First-principles data

With DFT-PBEsol, we obtain for Hf2PdAg3 [P4mm] a bulk elastic modulus of 149 GPa.
With PBE0, we obtain for an oxygen divacancy (v_O–v_O) in zircon-type ZrSiO4 a metastable acceptor ionization energy (0/−1) of 6.24 eV and a metastable (−1/−2) charge transition level above the VBM of 6.26 eV.